Simulation summary

| crystal | space group | theory | remark | result | observed |
|---|---|---|---|---|---|
| Ca2HfZrN4 | P2/m | r²SCAN | - | valence-band separation Ev1 − Ev2 0.00 eV | - |
| LiPd6Bi | P4/mmm | r²SCAN | - | ⟨ε2^inter⟩ (800–2500 nm) 45 | - |
| As2GeLa4Te | P2/m | r2SCAN+rVV10 | - | volume-specific absorption cross-section σ_abs/V of a small sphere in H₂O (400–700 nm) 13 μm²/μm³; volume-specific absorption cross-section σ_abs/V of a small sphere in H₂O (700–1350 nm) 7.3 μm²/μm³ | - |
| CdCl5NaTl2 | Cmc2_1 | r2SCAN+rVV10 | - | distance to the convex hull 48 meV atom⁻¹; atomization energy per atom 2.99 eV/atom; density ρ 4.93 g/cc; formation energy E_f calculated with spin–orbit coupling (SOC) -1.425 eV/atom | - |
| GaRuZn2 | P2_1/m | r²SCAN | - | ε2^inter(3 eV) 13; ε2^inter(5 eV) 15 | - |
| AlAsCdSe | R3m | HSE06 | - | calculated energy band gap 1.95 eV | - |
| Ni5Sc4Ti | P4/mmm | r²SCAN | - | formation energy from the elements -0.44 eV/atom | - |
| HfZrTi2Mn2Ru2 | P-4m2 | r²SCAN | doubtful; without LO-TO splitting | highest-frequency Γ mode without LO–TO splitting 252 1/cm | - |
| BiInSn6Te8 | P4_2/mmc | r²SCAN | - | magnetic moment 0.00 μ_B/atom | - |
| AgBr5Mg2 | Cmcm | r²SCAN | doubtful | mh* (harmonic average over directions) 1.392 mₑ | - |
| GaSb3Sr3 | Cmce | r2SCAN+rVV10 | - | distance to the convex hull 5 meV atom⁻¹; atomization energy per atom 3.52 eV/atom; density ρ 4.90 g/cc; formation energy E_f calculated with spin–orbit coupling (SOC) -1.061 eV/atom | GaSb3Sr3 (monoclinic, P21/c): density 4.92 g/cm³ (from X-ray cell) |
| CrLaMg2N4 | Pmn2_1 | r²SCAN | - | magnetic moment 0.12 μ_B/atom | - |